1. InN (F$\bar{4}$3m, no. 216): DFT-PBEsol unit cell volume (8 atoms) 124.2 Å³
2. BaGe$_3$Pd (I4mm, no. 107): r²SCAN-L volume of the unit cell 221.9 Å³, number of formula units Z 2, volume per atom 22.19 Å³